Values from experiment

In the laboratory, CsBr (cubic, from single-crystal elastic constants, 295 K) shows a bulk modulus of 16 GPa.